Task: estimate the DFT-r2SCAN result for PdAu15 in P-6m2.
Answer: unscreened plasma energy of free electrons 7.70 eV, lowest plasmon 22.42 eV, plasmonic quality −ε1/ε2 at 633 nm 1.3, sunlight absorbed by an opaque piece 24 %, daylight through a 10 nm film 41 % and width of hyperbolic range 0.00 eV

Q: What does DFT-r2SCAN give for Mg2Pd3Au3 in Pmmm?
A: The unscreened plasma energy of free electrons is 5.45 eV, the least unscreened plasma energy over polarisations is 4.94 eV, the plasmonic quality −ε1/ε2 at 633 nm is 0.48, the sunlight absorbed by an opaque piece is 36 %, the daylight through a 10 nm film is 24 % and the width of hyperbolic range is 0.00 eV.

Task: estimate the DFT-r2SCAN result for Sr2RhIrN2 in Pmmm.
Answer: unscreened plasma energy of free electrons 5.37 eV, least unscreened plasma energy over polarisations 1.56 eV, lowest plasmon 12.73 eV, plasmonic quality −ε1/ε2 at 633 nm 0.49 and sunlight absorbed by an opaque piece 43 %

Q: What does DFT-r2SCAN give for Zr₃PdPt₂In₂Al in Amm2?
A: The unscreened plasma energy of free electrons is 2.89 eV, the least unscreened plasma energy over polarisations is 0.87 eV, the lowest plasmon is 14.33 eV, the sunlight absorbed by an opaque piece is 45 %, the daylight through a 10 nm film is 16 % and the width of hyperbolic range is 0.34 eV.

Task: estimate the DFT-r2SCAN result for ScFe2RuC in P4/mmm.
Answer: unscreened plasma energy of free electrons 3.06 eV, least unscreened plasma energy over polarisations 2.27 eV, lowest plasmon 11.40 eV, sunlight absorbed by an opaque piece 49 %, daylight through a 10 nm film 26 % and width of hyperbolic range 0.00 eV

Task: estimate the DFT-r2SCAN result for Ca₃Y₃Pt₄ in Amm2.
Answer: unscreened plasma energy of free electrons 2.78 eV, least unscreened plasma energy over polarisations 2.50 eV, lowest plasmon 9.31 eV, plasmonic quality −ε1/ε2 at 633 nm 0.38, sunlight absorbed by an opaque piece 43 % and daylight through a 10 nm film 37 %

Q: What does DFT-r2SCAN give for MnRu2As in Fm-3m?
A: The unscreened plasma energy of free electrons is 4.29 eV, the lowest plasmon is 20.71 eV, the sunlight absorbed by an opaque piece is 47 %, the daylight through a 10 nm film is 20 % and the mean interband ε2 from 800 to 2500 nm is 22.

Q: What does r2SCAN+rVV10 give for LaBiSb in Cmcm?
A: The unscreened plasma energy of free electrons is 4.99 eV, the least unscreened plasma energy over polarisations is 2.82 eV, the lowest plasmon is 13.98 eV, the sunlight absorbed by an opaque piece is 44 %, the daylight through a 10 nm film is 24 % and the width of hyperbolic range is 0.00 eV.